{"compound": "RuAgCu2", "space_group": "P3m1", "method": "GGA-PBE", "unit cell volume (Z = 1) [Å³]": 56.09, "volume per atom [Å³]": 14.02}
{"compound": "HfTi₂N₃", "space_group": "I4/mmm, tetragonal", "method": "PW91", "volume of the conventional unit cell [Å³]": 125.9, "number of formula units Z": 2, "volume per atom [Å³]": 10.49}
{"compound": "Cd₂P₃I", "space_group": "C2/c, monoclinic", "method": "r²SCAN", "cell volume (24 atoms) [Å³]": 582.0, "volume per atom [Å³]": 24.25}
{"compound": "Fe₇Co₃PdNi₃", "space_group": "P4mm, tetragonal", "method": "SevenNet-0 (machine-learned potential)", "unit cell volume (Z = 1) [Å³]": 162.4}
{"compound": "In₆P₃AsSb₂", "space_group": "P3m1, trigonal", "method": "r²SCAN", "unit cell volume [Å³]": 350.3, "number of atoms in the cell": 12}
{"compound": "LaMo₂C₂", "space_group": "I4/mmm, tetragonal", "method": "GGA-PBEsol", "unit cell volume (Z = 2) [Å³]": 149.0}
{"compound": "NbW₂Mo₃C₆", "space_group": "P3m1, trigonal", "method": "GGA-PBEsol", "unit cell volume [Å³]": 125.0, "number of atoms in the cell": 12}
{"compound": "ScU3Re8", "space_group": "P3m1", "method": "MACE-MPA-0 (machine-learned potential)", "unit cell volume [Å³]": 216.3, "number of formula units Z": 1}